First-principles data

rhombohedral Mg<sub>3</sub>FeO<sub>6</sub> (magnesium iron oxide) [R-3, No. 148] by r²SCAN+U -> formation energy -2.08 eV per atom
AgGa3As2Se2 [P-4m2] by r²SCAN -> formation energy -0.48 eV per atom
trigonal intermetallic Au<sub>3</sub>CuIn<sub>2</sub> [P3m1, No. 156] by HSE06 (remark: doubtful: it includes the strain energy of another functional's geometry) -> formation energy -0.01 eV per atom
Cs2GeCl4Br2 [I4/mmm] by MS-PBEl -> formation energy -1.34 eV per atom